Formula; Symmetry; Theory; K0 [GPa]
Cu2 Pd5 Pt1; No. 139; PET-OMat-S (machine-learned potential); 171
Ga2 Ge2 O7; No. 14; DFT (r2SCAN); 150